compound & space group & system & measured & method & remark & result \\
\hline
NaHgPbSb & F4̄3m & - & - & MACE-MPA-0 (machine-learned potential) & - & average volume per atom 29.0 Å3/atom \\
Sr(VO)₂(PO₄)₂ & Fdd2 & - & - & r2SCAN+DMFT at 600 K with no U on the anions & - & threshold energy hν for an absorption coefficient of 5 per μm (insulator, DMFT) 3.7 eV; share of incident solar energy absorbed by a 200 nm thin film in DMFT 7.6 %; optical absorption coefficient α at λ = 633 nm (DMFT) 0.5 per μm; R(633 nm) from DMFT 11 %; paramagnetic-phase gap from DMFT optics 1.2 eV \\
Nb₂S & P4/nmm & - & - & isotropic Eliashberg theory in r2SCAN & - & superconducting Tc within the isotropic approximation to Eliashberg theory 8.0 K \\
SrPtSi₃ & I4mm & - & - & PBEsol + spin-orbit coupling & - & phonon energy at which the cumulative resistivity at 77 K reaches 50% of its total 15 meV \\
polar orthorhombic zirconium dioxide & - & - & ZrO2 (phase not stated): electronic permittivity = 4.8 (refractive index squared), refractive index = 2.2 (mean index) & DFT-PBEsol & - & average electronic part of the relative permittivity 5.521; orientationally averaged refractive index in the long-wavelength limit 2.350 \\
CrIn₄ & Im3̄m & u: 6.2, j: 0.76, double counting: fixed, bands: pbesol, kelvin: 600 & - & PBEsol+DMFT at 600 K with U = 6.2 eV, J = 0.76 eV and a fixed double counting & - & DMFT magnetic-ion character of the band-edge states (lesser of the two edge values, 0 if there is no gap or a broad band defines it) 0.00 % \\
amorphous Si0.6La0.4O1.8 on monolayer MoS2 & - & - & - & dielectric-dependent PBE0 & a learned potential made the glass; this method failed its lab check & theoretical Eg,ins 7.354 eV \\
fcc lanthanum & Fm3̄m & - & - & DFT-r2SCAN & - & number of electrons in occupied 5d states per La atom 2.3; centre of gravity of the occupied La 5d states with respect to the Fermi energy -0.87 eV; number of electrons in occupied 4f states per La atom 0.1; centre of gravity of the occupied La 4f states with respect to the Fermi energy -0.55 eV \\
Ba₂P₂TeO₉ & P1̄ & - & - & DFT-HSE06 & - & ε_inf 3.00; refractive index (RI) 1.73; linear birefringence 0.111; below-bandgap Fresnel reflectance 0.072; electronic contribution to the polarizability 20.6 Å³ per formula unit \\
MgSnO₂ & I4mm & under biaxial strain of +0.5% in the (100) plane & - & rVV10 & - & theoretical lowest direct bandgap 1.949 eV \\
Ba4In2O & I41/amd & (112) surface & - & DFT-r2SCAN & - & workfunction 2.10 eV \\
chromium germanium telluride (CrGeTe₃) & R3̄ & - & - & r2SCAN + spin-orbit coupling & - & Cr orbital moment for magnetization along the a axis 0.029 μB \\
Ca contact on ZnO(101̄0) & - & - & - & r2SCAN with HSE06 band edges & this method failed its lab check & Ec − EF at the interface -0.54 eV; EF − Ev at the interface 3.04 eV \\
TaNb₁₂Al₃ & Pmmm & - & - & DFT-r2SCAN & - & density of states at the Fermi level with spin-orbit coupling 1.07 per eV per atom; cohesion energy calculated with SO coupling 6.10 eV/atom \\
Mg₂GaAs & R3̄m & - & - & DFT-HSE06 & - & theoretical band gap 0.00 eV \\
Ag₂HgGeSe₃S & Cm & - & - & HSE06 + spin-orbit coupling & - & Seebeck coefficient S of the undoped material in its most conductive direction at 600 K -398 μV K⁻¹; Seebeck coefficient S of the undoped material in its most conductive direction at 900 K -300 μV K⁻¹; Seebeck coefficient S of the undoped material at 600 K along the axis of second-highest conductivity -492 μV K⁻¹; Seebeck coefficient S of the undoped material at 900 K along the axis of second-highest conductivity -330 μV K⁻¹; Seebeck coeff. (intrinsic, 3rd most conductive direction, 600 K) -579 μV K⁻¹; Seebeck coeff. (intrinsic, 3rd most conductive direction, 900 K) -361 μV K⁻¹ \\
MnGa₂MoO₆ & C2/c & - & - & r2SCAN+U and HSE06 & - & ε_inf 4.22; ionic dielectric constant 7.92; refractive index (RI) 2.05; linear birefringence 0.169; below-bandgap Fresnel reflectance 0.119; electronic contribution to the polarizability 14.5 Å³ per formula unit \\
HfTeS₄ & C2/m & - & - & r2SCAN+rVV10 & has imaginary modes & softest phonon mode frequency (negative if unstable) -33 cm⁻¹; upper limit of the phonon spectrum 327 cm⁻¹ \\
TaCr2Al & Fm-3m & - & - & DFT-r2SCAN & - & E_form -0.09 eV/atom \\
stronadelphite (strontium fluorapatite) & - & P 2p, reference: CoP, in space group 62 & - & DFT-r2SCAN & - & EB measured from E_VBM 130.59 eV; core-electron binding energy shift (ΔCEBE) 1.09 eV; initial-state core-level shift -1.77 eV; relaxation contribution to the binding energy shift 2.85 eV \\
RbAl₂F₇ & P2/m & - & - & DFT-r2SCAN & - & E_form -3.70 eV/atom \\
Zr₃RhZn₂ & P4/mmm & - & - & DFT-r2SCAN & - & average volume per atom 18.1 Å3/atom \\
Sr₃YCr₂O₈ & P1 & - & - & DFT-HSE06 & - & theoretical band gap 1.95 eV \\
CrV₂CN₂ & I4/mmm & - & - & DFT-PBEsol & not the ground state & transverse acoustic velocity vT in polycrystalline form 5.000 km/s; elastic Debye temperature θD 811.1 K \\
Sc₅Pt₉Ge₇ & P6̄ & - & - & DFT-r2SCAN & - & number of electrons in occupied 4p states per Ge atom 3.1; centre of gravity of the occupied Ge 4p states with respect to the Fermi energy -4.19 eV \\
La₂ZnPdO₆ & P2₁/c & O-site vacancy, at (0.34, 0.21, 0.05) on a 4e lattice site & - & r2SCAN with HSE06 band edges & - & ZPL (h⁺ capture at q = 0) 1.65 eV \\
Ba3CaSe4 & P4/mmm & neutral Ba vacancy (site 1 of 2), 32-atom cell, from the pure elements & - & MS0 & doubtful: it includes the strain energy of another functional's geometry & E_form 7.07 eV \\
K₂HgCl₂F₂ & Pbam & - & - & DFT-r2SCAN & - & number of electrons in occupied 2p states per F atom 5.8; centroid of the occupied F 2p PDOS (E_VBM = 0) -1.75 eV \\
Tl₃Ca₂PaSe₆ & C2/m & - & - & r2SCAN+rVV10 shifted to the HSE06 gap & - & refractive index along the a axis at 589 nm 2.80; b-axis refractive index at 589 nm 2.81; refractive index n for 589 nm light polarised normal to (001) 2.98 \\
L21 Ni₂MnGe & - & - & - & DFT-r2SCAN & - & CIELAB lightness L* 73; a* -5; b* coordinate in CIELAB colour space 9; metric chroma C*ab 10 \\
CsTmSnCl₆ & P312 & - & - & r2SCAN+rVV10 & - & average electron effective mass 2.70 m_0 \\
Ca₄Pd₃ & R3̄m & - & - & DFT-r2SCAN & - & average Bader charge of Ca 1.30 e; average Bader charge of Pd -1.73 e \\